orthorhombic NbCoRhPd intermetallic in Pmmm, No. 47 | r2SCAN meta-GGA | ΔE_hull 64 meV per atom | atomization energy per atom 5.48 eV atom⁻¹ | density of states at the Fermi energy 0.40 per eV per atom | bare Sommerfeld coefficient 3.76 mJ/(mol K²) | ρ_calc 10.65 g/cm3
rhombohedral calcium yttrium selenide Ca5Y3Se8 in R-3m, No. 166 | r²SCAN+rVV10 | ΔE_hull 15 meV per atom | atomization energy per atom 5.07 eV atom⁻¹ | density of states at the Fermi energy 0.33 per eV per atom | bare Sommerfeld coefficient 12.6 mJ/(mol K²) | ρ_calc 4.62 g/cm3
tetragonal barium silver silicide BaAg6Si2 in P4/mmm, No. 123 | r2SCAN meta-GGA | ΔE_hull 47 meV per atom | atomization energy per atom 3.30 eV atom⁻¹ | density of states at the Fermi energy 0.27 per eV per atom | bare Sommerfeld coefficient 5.76 mJ/(mol K²) | ρ_calc 7.82 g/cm3
BaSrMnZn2As2O2 in I4mm | r2SCAN meta-GGA | ΔE_hull 25 meV per atom | atomization energy per atom 3.94 eV atom⁻¹ | density of states at the Fermi energy 0.06 per eV per atom | bare Sommerfeld coefficient 1.17 mJ/(mol K²) | ρ_calc 5.90 g/cm3
tetragonal Sc3Fe2Zn intermetallic in P4/mmm, No. 123 | r2SCAN meta-GGA | ΔE_hull 130 meV per atom | atomization energy per atom 3.91 eV atom⁻¹ | density of states at the Fermi energy 0.60 per eV per atom | bare Sommerfeld coefficient 8.46 mJ/(mol K²) | ρ_calc 4.92 g/cm3
orthorhombic Sr3NiGa2 intermetallic in Pnma, No. 62 | r2SCAN meta-GGA | ΔE_hull 68 meV per atom | atomization energy per atom 2.93 eV atom⁻¹ | density of states at the Fermi energy 0.87 per eV per atom | bare Sommerfeld coefficient 12.36 mJ/(mol K²) | ρ_calc 4.27 g/cm3
orthorhombic CaPtCuAl5 intermetallic in Imm2, No. 44 | r2SCAN meta-GGA | ΔE_hull 40 meV per atom | atomization energy per atom 4.30 eV atom⁻¹ | density of states at the Fermi energy 0.24 per eV per atom | bare Sommerfeld coefficient 4.64 mJ/(mol K²) | ρ_calc 5.09 g/cm3 | SOC-corrected formation energy -0.592 eV atom⁻¹
orthorhombic ytterbium nickel carbide Yb4Ni2C5 in Pmm2, No. 25 | r2SCAN meta-GGA | ΔE_hull 51 meV per atom | atomization energy per atom 5.33 eV atom⁻¹ | density of states at the Fermi energy 1.57 per eV per atom | bare Sommerfeld coefficient 40.7 mJ/(mol K²) | ρ_calc 9.53 g/cm3
tetragonal hafnium vanadium ruthenium boride Hf2VRu5B2 in P4/mbm, No. 127 | r2SCAN meta-GGA | ΔE_hull 0.0 meV per atom | atomization energy per atom 6.84 eV atom⁻¹ | density of states at the Fermi energy 0.32 per eV per atom | bare Sommerfeld coefficient 7.5 mJ/(mol K²) | ρ_calc 11.82 g/cm3 | SOC-corrected formation energy -0.720 eV atom⁻¹
monoclinic La4CoAu intermetallic in C2/c, No. 15 | r2SCAN meta-GGA | ΔE_hull 75 meV per atom | atomization energy per atom 4.25 eV atom⁻¹ | density of states at the Fermi energy 0.98 per eV per atom | bare Sommerfeld coefficient 13.86 mJ/(mol K²) | ρ_calc 7.23 g/cm3 | SOC-corrected formation energy -0.284 eV atom⁻¹
tetragonal strontium bismuth antimonide Sr4Bi2Sb in I-42d, No. 122 | r²SCAN+rVV10 | ΔE_hull 25 meV per atom | atomization energy per atom 3.38 eV atom⁻¹ | density of states at the Fermi energy 0.79 per eV per atom | bare Sommerfeld coefficient 13.09 mJ/(mol K²) | ρ_calc 5.83 g/cm3 | SOC-corrected formation energy -1.157 eV atom⁻¹
Ca6LaZn2 in C2/m | r2SCAN meta-GGA | ΔE_hull 63 meV per atom | atomization energy per atom 2.23 eV atom⁻¹ | density of states at the Fermi energy 0.89 per eV per atom | bare Sommerfeld coefficient 18.90 mJ/(mol K²) | ρ_calc 2.73 g/cm3
monoclinic Br4 O3 Tc2 in C2/m, No. 12 | r²SCAN+rVV10 | ΔE_hull 18 meV per atom | atomization energy per atom 4.08 eV atom⁻¹ | density of states at the Fermi energy 0.11 per eV per atom | bare Sommerfeld coefficient 2.34 mJ/(mol K²) | ρ_calc 4.69 g/cm3
orthorhombic Gd1 Mg3 Pt1 Ru2 Y2 in Amm2, No. 38 | r2SCAN meta-GGA | ΔE_hull 0.0 meV per atom | atomization energy per atom 4.46 eV atom⁻¹ | density of states at the Fermi energy 0.30 per eV per atom | bare Sommerfeld coefficient 6.39 mJ/(mol K²) | ρ_calc 7.20 g/cm3 | SOC-corrected formation energy -0.486 eV atom⁻¹
La2Pt5Ga3 in Ibam | r2SCAN meta-GGA | ΔE_hull 19 meV per atom | atomization energy per atom 5.52 eV atom⁻¹ | density of states at the Fermi energy 0.52 per eV per atom | bare Sommerfeld coefficient 12.3 mJ/(mol K²) | ρ_calc 12.42 g/cm3 | SOC-corrected formation energy -1.015 eV atom⁻¹
Ag2SF in Imma | r2SCAN meta-GGA | ΔE_hull 9 meV per atom | atomization energy per atom 3.04 eV atom⁻¹ | density of states at the Fermi energy 0.38 per eV per atom | bare Sommerfeld coefficient 3.60 mJ/(mol K²) | ρ_calc 6.81 g/cm3
YPu2F8 in C2/m | r2SCAN meta-GGA | ΔE_hull 105 meV per atom | atomization energy per atom 5.67 eV atom⁻¹ | density of states at the Fermi energy 0.64 per eV per atom | bare Sommerfeld coefficient 16.7 mJ/(mol K²) | ρ_calc 6.52 g/cm3 | SOC-corrected formation energy -4.021 eV atom⁻¹
orthorhombic VPd6Ag5 intermetallic in Cmmm, No. 65 | r2SCAN meta-GGA | ΔE_hull 46 meV per atom | atomization energy per atom 3.74 eV atom⁻¹ | density of states at the Fermi energy 0.44 per eV per atom | bare Sommerfeld coefficient 12.4 mJ/(mol K²) | ρ_calc 10.78 g/cm3
monoclinic Zr4Co3 intermetallic in C2/m, No. 12 | r2SCAN meta-GGA | ΔE_hull 173 meV per atom | atomization energy per atom 5.38 eV atom⁻¹ | density of states at the Fermi energy 0.70 per eV per atom | bare Sommerfeld coefficient 11.62 mJ/(mol K²) | ρ_calc 7.11 g/cm3
monoclinic barium rhodium bismuth antimonide BaRh2BiSb in P21/m, No. 11 | r2SCAN meta-GGA | ΔE_hull 26 meV per atom | atomization energy per atom 4.21 eV atom⁻¹ | density of states at the Fermi energy 0.59 per eV per atom | bare Sommerfeld coefficient 7.00 mJ/(mol K²) | ρ_calc 9.28 g/cm3 | SOC-corrected formation energy -0.636 eV atom⁻¹
monoclinic Sc4Pd2Ga5 intermetallic in P2/m, No. 10 | r2SCAN meta-GGA | ΔE_hull 121 meV per atom | atomization energy per atom 4.19 eV atom⁻¹ | density of states at the Fermi energy 0.51 per eV per atom | bare Sommerfeld coefficient 13.3 mJ/(mol K²) | ρ_calc 6.17 g/cm3
RbPtOsO6 in Imma | r2SCAN meta-GGA | ΔE_hull 47 meV per atom | atomization energy per atom 4.60 eV atom⁻¹ | density of states at the Fermi energy 0.37 per eV per atom | bare Sommerfeld coefficient 7.92 mJ/(mol K²) | ρ_calc 7.36 g/cm3 | SOC-corrected formation energy -1.106 eV atom⁻¹
orthorhombic TiV2Fe intermetallic in Immm, No. 71 | r2SCAN meta-GGA | ΔE_hull 30 meV per atom | atomization energy per atom 4.76 eV atom⁻¹ | density of states at the Fermi energy 0.54 per eV per atom | bare Sommerfeld coefficient 5.12 mJ/(mol K²) | ρ_calc 6.57 g/cm3
hexagonal erbium nickel boride ErNi4B in P6/mmm, No. 191 | r2SCAN meta-GGA | ΔE_hull 0.0 meV per atom | density of states at the Fermi energy 0.37 per eV per atom | bare Sommerfeld coefficient 5.28 mJ/(mol K²) | ρ_calc 9.57 g/cm3